Computed values

Q: What does r²SCAN give for monoclinic Ti3Nb2Mn5 in No. 8?
A: The total spin moment is 1.89 μB/formula unit.

Q: What does HSE06 give for cubic Laves phase GdAl2?
A: The total spin moment is 7.4 μB/formula unit.

Task: estimate the PBE result for tetragonal ZnPdCl5 in No. 82.
Answer: total spin moment 0.00 μB/formula unit

Task: estimate the LDA result for orthorhombic Co3AgCu4 in No. 25 (remark: another spin order may be lower).
Answer: total spin moment 4.27 μB/formula unit

Task: estimate the r²SCAN result for orthorhombic ScGe in No. 63.
Answer: total spin moment 0.00 μB/formula unit

Task: estimate the r²SCAN result for BiVO4 in P4/nbm.
Answer: total spin moment 0.00 μB/formula unit

Task: estimate the r²SCAN result for orthorhombic KNaPtAs2 in No. 63.
Answer: total spin moment 0.00 μB/formula unit

Q: What does r2SCAN+rVV10 give for monoclinic NbW2Se2S3Cl in No. 6?
A: The total spin moment is 0.00 μB/formula unit.

Q: What does r²SCAN give for monoclinic Ti4CN in No. 14?
A: The total spin moment is 0.00 μB/formula unit.

Q: What does r2SCAN+rVV10 give for tetragonal NaAgBi in No. 129?
A: The total spin moment is 0.00 μB/formula unit.

Q: What does PBE give for Sr4Fe2NiPtO12 in I4/mmm (remark: another spin order may be lower)?
A: The total spin moment is 9.92 μB/formula unit.

Q: What does r²SCAN give for tetragonal VNi4Be in No. 129?
A: The total spin moment is 0.00 μB/formula unit.